First-principles data

[DFT-r2SCAN] Ca6Mg2Rh (Fm-3m): ε2^inter(3 eV) = 3.3, ε2^inter(5 eV) = 2.7
[DFT-r2SCAN] Ti5Ga2Si2 (Cmce): ε2^inter(3 eV) = 14, ε2^inter(5 eV) = 9.2